crystal; symmetry; case; theory; remark; result; expt.
tetragonal MgZrPd2Bi2; #122; -; r²SCAN; -; volume 22.6 Å³ per atom; -
tetragonal AlLaZnIn2; #107; -; r²SCAN; -; "density 6.573 g/cm³; mean distance to the nearest neighbour 2.756 Å; lattice constant a 4.552 Å; lattice constant c 11.24 Å; mean distance from the Al site to its first shell of neighbours 2.423 Å"; -
P63mc AlN(10-10) on Cmc21 Si2N2O(110), fit 2; -; -; r2SCAN+rVV10; -; "work of separation 3.27 J/m²; shortest distance across 1.77 Å; interface dipole -1.37 eV"; -
orthorhombic ordered Sr0.75Ca0.25; #44; -; r²SCAN; -; "cohesive energy 1.87 eV/atom; density 2.37 g/cm³"; -
trigonal Sr3MgRu2O9; #164; -; r²SCAN; -; "nearest neighbours (Ru–O) 1.89 Å; nearest neighbours (Mg–O) 2.03 Å; nearest neighbours (Sr–O) 2.77 Å"; -
orthorhombic MnNiSeS; #25; (1,1) superlattice; DFT-LDA; -; volume 16.1 Å³ per atom; -
tetragonal ordered Ca0.8Sr0.2O; #87; -; HSE; -; "calculated smallest direct gap 5.239 eV; hole mass (harmonic mean over directions) 0.856 m_e"; -
VHSe; P21/m; -; r2SCAN+rVV10; -; "colour CIELAB (L*) 68; colour CIELAB (a*) -4; colour CIELAB (b*) -3; colour CIELAB (C*) 5"; -
orthorhombic Cs3VSe4; #62; -; r²SCAN; -; bulk modulus 15 GPa; -
orthorhombic niobium monofluoride; #65; -; r²SCAN; -; "density 6.27 g/cm³; energy above competing phases 500 meV/atom; cohesive energy 5.27 eV/atom; states at Fermi level 0.20 per eV per atom"; -
ScTaIr2; Pm; -; GGA-PBEsol; -; lowest optical phonon at the zone centre (negative if imaginary) 66.28 cm⁻¹; -
hexagonal ErFe4B; #191; -; r²SCAN; -; "colour CIELAB (L*) 80; colour CIELAB (a*) 1; colour CIELAB (b*) 3; colour CIELAB (C*) 3"; -
matlockite-type BaIF; P4/nmm; -; r2SCAN+rVV10 and r2SCAN; -; "strongest infrared line 195 cm-1; strongest infrared line's intensity 311 km/mol; total infrared intensity 581 km/mol; highest polar longitudinal frequency 309 cm-1"; -
monoclinic HfTa5W6; #12; neutral V_{Ta} defect (site 1 of 3), 24 atoms/cell; r²SCAN; -; density of states within about 0.4 eV of the Fermi level 0.918 states/eV per atom; -
trigonal Mg2ZnAs2; #156; -; r²SCAN; -; "electron Frohlich coupling 0.569; electron polaron binding 17 meV; electron polaron mass 0.25 m_e; hole Frohlich coupling 0.808; hole polaron binding 24 meV; mean longitudinal polar phonon 29 meV"; -
monoclinic ordered Sc0.25Ga0.5Al0.25N; #10; -; MACE-MPA-0 (machine-learned potential); -; lowest optical phonon at the zone centre (negative if imaginary) 87.04 cm⁻¹; -
monoclinic ordered Ge0.4375Si0.5625; #6; -; r2SCAN with spin–orbit coupling; The undoped crystal's own electrons and holes change the coefficient by 10 μV/K or more up to 10¹⁸ per cm³ at 600 K and up to 10¹⁹ at 900 K, and the second set's often at heavier doping and lower temperature too. Those values hang on the gap, and on giving electrons and holes the same relaxation time. r2SCAN usually makes a gap too narrow. HSE06 gives these bands a gap of 0.95 eV; "undoped conductivity over relaxation time (third, 300 K) 7.1e-06 ×10¹⁸ per Ω m s; undoped conductivity over relaxation time (third, 600 K) 0.012 ×10¹⁸ per Ω m s; undoped conductivity over relaxation time (third, 900 K) 0.20 ×10¹⁸ per Ω m s"; -
lishizhenite (ZnFe2(SO4)4·14H2O); -; -; r2SCAN+U+rVV10; -; energy of formation -1.28 eV per atom; -
cubic HfPdAgAl; #216; at 5 GPa; SevenNet-0 (machine-learned potential); -; lowest optical phonon at the zone centre (negative if imaginary) 98.87 cm⁻¹; -
NpCCl; C2/m; -; r2SCAN+rVV10; -; "energy above hull 0.0 meV/atom; cohesive energy 5.99 eV/atom; density 7.66 g/cm³; formation energy with spin-orbit coupling -1.277 eV/atom"; -
monoclinic Gd2Ta2O7Cl2; #12; 155Gd Mössbauer spectrum; r²SCAN; -; "isomer shift against a source in SmPd3 (Gd) 0.61 mm/s; quadrupole coupling (Gd) 1.44 mm/s; field gradient Vzz (Gd) 3.27 ×10²¹ V/m²; field gradient's asymmetry (Gd) 0.40"; -
orthorhombic YAlS3; #40; -; r2SCAN+rVV10 shifted to the HSE06 gap; -; "refractive index at long wavelengths 2.17; electronic permittivity 4.72; refractive index at 589 nm 2.27; birefringence at long wavelengths 0.078; birefringence at 589 nm 0.089; Abbe number 17"; -
rock salt rubidium chloride; -; -; r2SCAN+rVV10; -; energy of formation -2.28 eV per atom; formation enthalpy -433 kJ/mol, or -2.24 eV/atom (298 K)
orthorhombic HfTaCo; #69; -; r²SCAN; -; "elastic constant (C11) 297 GPa; elastic constant (C12) 116 GPa; elastic constant (C13) 113 GPa; elastic constant (C22) 291 GPa; elastic constant (C23) 188 GPa; elastic constant (C33) 259 GPa"; -
orthorhombic TlAgCu2Br4; #23; -; r2SCAN+rVV10; -; "quadrupole coupling size (Cu) 37.1 MHz; highest NQR line (Cu) 18.7 MHz; field gradient Vzz (Br) 14.8 ×10²¹ V/m²; field gradient's asymmetry (Br) 0.84; quadrupole coupling size (Br) 111 MHz; highest NQR line (Br) 61.5 MHz"; -
C22H34Co2N2O20; P-1; -; r2SCAN+rVV10; -; Curie Weiss temperature -0.24 K; -
cubic MgHfPdAu; #216; -; r²SCAN; -; states at Fermi level with spin-orbit coupling 0.50 per eV per atom; -
Sr2TeI2; C2/m; -; DD-r2SCANH; -; calculated band gap 4.50 eV; -
Zr2FeAs; P21/m; -; r²SCAN; -; "electrons per atom (filled shells, Zr 4d) 3.1; band centre from the Fermi level (filled shells, Zr 4d) -1.97 eV; electrons per atom (filled shells, Fe 3d) 6.7; band centre from the Fermi level (filled shells, Fe 3d) -2.28 eV; electrons per atom (filled shells, As 4s) 1.5; band centre from the Fermi level (filled shells, As 4s) -12.00 eV"; -
WO3; Pm-3m; +3% shear strain between [110] and [001]; GGA-PBEsol; -; "energy relative to the unstrained cell 2.565 meV/atom; shear stress 2.097 GPa"; -
trigonal Mg2PbS3; #164; -; PET-MAD-S 1.6 (machine-learned potential); -; volume 20.5 Å³ per atom; -
orthorhombic TaW3; #71; -; r²SCAN; -; "superconducting temperature at other mu star (0.10) 0.00 K; superconducting temperature at other mu star (0.16) 0.00 K"; -